DFT results

crystal & symmetry & functional & width of hyperbolic range [eV] & mean interband ε2 from 800 to 2500 nm \\
\hline
Mg9InBi2 & P4/mmm & DFT (r2SCAN) & 0.00 & 43 \\
CaZn2Ga6 & P4/mmm & DFT (r2SCAN) & 0.00 & 70 \\
Sc5MgRu6 & Immm & DFT (r2SCAN) & 0.00 & 30 \\
LaMgPd4Al2 & R-3m & DFT (r2SCAN) & 0.00 & 49 \\
Mg5Zr & P-1 & DFT (r2SCAN) & 0.00 & 49 \\
YScRhPt & P4mm & DFT (r2SCAN) & 0.00 & 25 \\
Sr2MgAg4In3 & P-4m2 & DFT (r2SCAN) & 0.00 & 31 \\
Sr5LaZn6 & Cmmm & DFT (r2SCAN) & 0.00 & 34 \\
Ca2Cu3AgAl4 & P-4m2 & DFT (r2SCAN) & 0.00 & 33 \\
YPd5Ge & P4/mmm & DFT (r2SCAN) & 0.00 & 17 \\
LaCuZn & P-62m & DFT (r2SCAN) & 0.00 & 48 \\
Mg2Ni3Si Laves phase & - & DFT (r2SCAN) & 0.00 & 49 \\
CaScMg6 & P-6m2 & DFT (r2SCAN) & 0.00 & 42 \\
Au4GaSn2Sb & P2/m & DFT (r2SCAN) & 0.00 & 39 \\
YScPdAu & Amm2 & DFT (r2SCAN) & 0.00 & 39 \\
GaSbS & Cmc2_1 & r2SCAN+rVV10 & 2.31 & 8.1 \\
YMgInAl & Pmmm & DFT (r2SCAN) & 0.00 & 21 \\
Sr2ZnIn2 & C2/m & DFT (r2SCAN) & 0.00 & 25 \\
Ca4PtCu & C2/c & DFT (r2SCAN) & 0.00 & 38 \\
ScAuIn2 & I4/mmm & DFT (r2SCAN) & 0.00 & 54 \\
ordered In1.5Ga4.5Sn & Immm & DFT (r2SCAN) & 0.00 & 118 \\
In3Te & R-3m & r2SCAN+rVV10 & 0.00 & 39 \\
La2YIn & I4/mmm & DFT (r2SCAN) & 0.00 & 38 \\
Y2PdGa10 & I4/mmm & DFT (r2SCAN) & 0.00 & 48 \\